Simulation summary

tetragonal V5RhSi2 (P-4m2, #115) by r2SCAN → phonon energy below which half of the resistivity at 77 K lies 24 meV